Computed values

Ag3TaS4 [P-43m]; r2SCAN+rVV10; bulk modulus 26 GPa